Computed values

We ran r2SCAN meta-GGA on MnCo3 (Pm-3m) and found that its mean atomic volume is 11.7 Å³ per atom.